When TaFe [Pm-3m, #221] is calculated with r²SCAN, the energy above hull is 43 meV/atom, the cohesive energy is 6.36 eV/atom, the states at Fermi level is 0.60 per eV per atom, the unenhanced Sommerfeld coefficient is 2.82 mJ/(mol K²), the density is 13.7 g/cm³ and the formation energy with spin-orbit coupling is -0.063 eV/atom.
We ran r²SCAN on GdMgNi4 [F-43m, #216] and found that its energy above hull is 0.0 meV/atom, its cohesive energy is 4.37 eV/atom, its states at Fermi level is 0.51 per eV per atom, its unenhanced Sommerfeld coefficient is 7.26 mJ/(mol K²) and its density is 8.19 g/cm³.